Computed values

HSE06 gives a substitutional C impurity at the Sb site in ZnSiSb2 (I-42d) a transition level above valence band (0/-1) of 0.01 eV and a transition level below conduction band (0/-1) of 1.16 eV. r²SCAN gives Ba2WO3F4 (Cc) an energy above hull of 0.0 meV/atom, a cohesive energy of 5.86 eV/atom, a density of 6.15 g/cm³ and a formation energy with spin-orbit coupling of -3.451 eV/atom. r²SCAN gives AgCsF3 (I4/mcm) a mean electron effective mass of 0.70 electron masses. r²SCAN predicts that CuLaCaS3 (Pnma) has a band centre from the valence band top (filled shells, S 3p) of -3.03 eV. PBEsol gives a (111) film of Fr2WBr6 (about 12 Å thick (on the ordered crystal's own axes), with I for the outermost Br) a mean distance to the nearest neighbour of 2.855 Å, a height between the outermost atoms of 9.540 Å and a distance from a replaced site to the nearest atom of the rest of the film of 2.698 Å. PBEsol predicts that CaYAuTe3 (Cmcm) has a hole mass (harmonic mean over directions) of 0.237 m_e, a shear modulus (Hill average) of 14.99 GPa, a Young's modulus (Hill average) of 40.47 GPa, a highest zone-centre vibration of the computed cell of 177.5 cm⁻¹, a Poisson's ratio (Hill average) of 0.350 and a longitudinal speed of sound in a polycrystal of 3.038 km/s. r²SCAN gives a substitutional C impurity at the N site (next to 3 Cr and 3 Ti) in CrMo2TiN4 (Cm) (on 1 of 16 sublattice sites) a density of states within about 0.4 eV of the Fermi level of 0.337 states/eV per atom, a spin polarisation near the Fermi level of -14.50 %, a net spin moment of the cell of 2.288 μB and a largest spin moment on one atom of 2.348 μB. r²SCAN with HSE06 band edges predicts that interstitial H in SrMgB2O5 (P21/c) (in the growth that favours it most) has a formation energy with Fermi level in mid gap of 1.76 eV. r²SCAN gives InMoMg2O6 (R3) (+1% equibiaxial strain in (0001)) a largest spin moment on one atom of 0.855 μB, an energy relative to the unstrained cell of 2.072 meV/atom and a mean in-plane stress, positive in tension of 3.237 GPa. r²SCAN gives In3La2Ge2 (C2/m) a reflectance (450 nm) of 55 %, a reflectance (550 nm) of 58 %, a reflectance (633 nm) of 60 % and a reflectance (650 nm) of 61 %. r²SCAN with HSE06 band edges predicts that N on Ge's site in Ge7Si25 (P1) (site 1a at 0.87 0.37 0.75, in the growth that favours it most) (remark: further charges may be stable) has a formation energy with Fermi level in mid gap of 3.88 eV. r²SCAN predicts that Li2B6O9F2 (Cc) has a nearest neighbours (B–O) of 1.33 Å, a nearest neighbours (B–F) of 1.42 Å and a nearest neighbours (Li–F) of 1.86 Å. HSE06 gives a S–Y defect pair (S_O–Y_Hf) in monoclinic HfO2 (P21/c) (remark: a level of S_O–Y_Hf may be missing; shallow levels aren't counted) a lowest stable charge of -1 e. LDA gives C8H7BrSe2 (P-1) a mean electron effective mass of 2.59 electron masses. r²SCAN predicts that Li2Mn3O7 (P-1) (remark: without scattering by spins) has a lattice thermal conductivity along a at 300 K by the Boltzmann equation in r2SCAN of 9.54 W/(m K), a lattice thermal conductivity along b at 300 K by the Boltzmann equation in r2SCAN of 10.89 W/(m K), a lattice thermal conductivity along c at 300 K by the Boltzmann equation in r2SCAN of 19.91 W/(m K), a mean lattice thermal conductivity with one isotope of each element at 300 K by the Boltzmann equation in r2SCAN of 15.15 W/(m K) and a lattice thermal conductivity in its best direction at 300 K by the Boltzmann equation in r2SCAN of 21.54 W/(m K). r²SCAN gives CdMg2TeSe2 (P21) a hole mass (harmonic mean over directions) of 0.497 m_e, a highest zone-centre vibration of the computed cell of 285.2 cm⁻¹ and an energy of mixing from Mg2CdTe3 and Mg2CdSe3 in the Cmc21 structure of 12.79 meV/atom. r²SCAN predicts that Sr2B2O5 (P-1) has an electrons per atom (filled shells, B 2p) of 1.1, a band centre from the valence band top (filled shells, B 2p) of -4.01 eV, an electrons per atom (filled shells, O 2p) of 5.1 and a band centre from the valence band top (filled shells, O 2p) of -2.28 eV. HSE06 predicts that Tl substituting for Cd in CdHg2Te3 (Cc) (1 in 6) has a computed gap between filled and empty levels of 0.000 eV. r²SCAN+rVV10 predicts that the (100) surface of Ag2ZrTe3 (C2/m) (ending in Ag over Te) has a surface energy of 0.4 J/m². r²SCAN gives CdAs2O6 (P-31m) an electron Frohlich coupling of 1.38, an electron polaron binding of 91 meV, an electron polaron mass of 0.37 m_e, a hole Frohlich coupling of 3.78, a hole polaron binding of 260 meV and a mean longitudinal polar phonon of 65 meV. r²SCAN predicts that Sc3Mn2Si3 (Cmcm) has a density of 4.04 g/cm³, an energy above competing phases of 2 meV/atom, a cohesive energy of 4.79 eV/atom and a states at Fermi level of 0.61 per eV per atom. r²SCAN gives α-ZnP2O6 (C2/c) a specific heat at 300 K of 0.643 J/(g K). r²SCAN gives SnZnRuNi (F-43m) a states at the Fermi level per eV per atom of its element (Ni 3d) of 0.59, a states at the Fermi level per eV per atom of its element (Ru 4d) of 0.75, a states at the Fermi level per eV per atom of its element (Zn 3d) of 0.009, a states at the Fermi level per eV per atom of its element (Sn 5s) of 0.021 and a states at the Fermi level per eV per atom of its element (Sn 5p) of 0.27. r²SCAN gives Ga (Pa-3) a lattice constant a of 5.270 Å, a density of 6.327 g/cm³, a mean distance to the nearest neighbour of 2.784 Å and a shortest distance from Ga to another atom of 2.784 Å. As measured, Ga (orthorhombic, Cmce) has a density of 5.907 g/cm³ (293 K).